| Formula | Space group | Functional | Remark | Total magnetic moment [μB/formula unit] |
|---|---|---|---|---|
| TlAlO2 | Fd-3m | r2SCAN meta-GGA | - | 0.00 |
| MgZnSeS | Pna21 | r²SCAN+rVV10 | - | 0.00 |
| Sr3Ag4Ga4 | Immm | r2SCAN meta-GGA | - | 0.00 |
| Ga(NH2)F2 | Amm2 | r²SCAN+rVV10 | - | 0.00 |
| Ca5CAs2 | Cmcm | r2SCAN meta-GGA | the magnetic order is undecided | 0.27 |
| NiIr2Zn | I4/mmm | r2SCAN meta-GGA | - | 1.9 |
| 2H-GaSb | - | r²SCAN+rVV10 | - | 0.00 |
| Ag7Cd | Fm-3m | r2SCAN meta-GGA | - | 0.00 |
| NiMn2TiO6 | R3 | DFT (PBEsol) | - | 6.0 |
| RhSeSO8 | Cm | r²SCAN+D3(BJ) | another spin order may be lower | 1.00 |
| chalcopyrite ZnSiAs2 | - | r2SCAN meta-GGA | - | 0.00 |
| La3BiFe4O12 | Pm | r²SCAN+U | - | 0.00 |
| NbMn4Ga2C3 | R-3m | r2SCAN meta-GGA | - | 0.67 |
| Fe2CoPtB2 | Pma2 | r²SCAN+rVV10 | another spin order may be lower | 6.24 |
| CuNi3O4 | C2/m | r²SCAN+U+rVV10 | - | 0.00 |
| ScZr5ZnSb | C2 | r²SCAN+rVV10 | - | 0.00 |
| ZrTi3Fe8Si4 | Pm-3m | r2SCAN meta-GGA | - | 0.00 |
| MgGeO2(OH)2 | Pm | r²SCAN+rVV10 | - | 0.00 |
| RbAuS | P21/m | r²SCAN+rVV10 | - | 0.00 |
| rutile FeF2 | P42/mnm | r2SCAN meta-GGA | not the ground state | 4.00 |
| CsOs2P2 | I4/mmm | r²SCAN+rVV10 | - | 0.00 |
| TiFePd6 | P4/mmm | r²SCAN+rVV10 | the magnetic order is undecided | 4.63 |
| Mn2FeO6 | P-31m | r²SCAN+U+rVV10 | - | 8.00 |
| LaPdPt3B | P6/mmm | r2SCAN meta-GGA | - | 0.00 |